First-principles data

r²SCAN+rVV10 run on AgHgSBr (Pmma) finished: mean net atomic charge of Ag from Bader analysis = 0.46 e, mean net atomic charge of Hg from Bader analysis = 0.61 e, mean net atomic charge of S from Bader analysis = -0.50 e, mean net atomic charge of Br from Bader analysis = -0.57 e
r2SCAN meta-GGA run on zircon-type TmVO4 finished: mean net atomic charge of Tm from Bader analysis = 2.28 e, mean net atomic charge of V from Bader analysis = 2.27 e, mean net atomic charge of O from Bader analysis = -1.14 e
r²SCAN+U run on orthorhombic LiCoP3O9 (P212121) finished: mean net atomic charge of Li from Bader analysis = 0.92 e, mean net atomic charge of Co from Bader analysis = 1.52 e, mean net atomic charge of P from Bader analysis = 3.88 e, mean net atomic charge of O from Bader analysis = -1.56 e
r²SCAN+U+rVV10 run on monoclinic CsCuCo2Cl6 (C2/c) finished: mean net atomic charge of Cs from Bader analysis = 0.88 e, mean net atomic charge of Cu from Bader analysis = 0.68 e, mean net atomic charge of Co from Bader analysis = 1.23 e, mean net atomic charge of Cl from Bader analysis = -0.67 e
r2SCAN meta-GGA run on cubic La2AgGa (Fm-3m) finished: mean net atomic charge of La from Bader analysis = 1.29 e, mean net atomic charge of Ag from Bader analysis = -1.10 e, mean net atomic charge of Ga from Bader analysis = -1.47 e
r2SCAN meta-GGA run on Au4SnSb3 (Imm2) finished: mean net atomic charge of Au from Bader analysis = -0.51 e, mean net atomic charge of Sn from Bader analysis = 0.74 e, mean net atomic charge of Sb from Bader analysis = 0.44 e
r²SCAN+rVV10 run on CaCo (R-3m) finished: mean net atomic charge of Ca from Bader analysis = 1.00 e, mean net atomic charge of Co from Bader analysis = -1.00 e
r²SCAN+U run on MgCr2O4 (Cmcm) finished: mean net atomic charge of Mg from Bader analysis = 1.77 e, mean net atomic charge of Cr from Bader analysis = 1.84 e, mean net atomic charge of O from Bader analysis = -1.36 e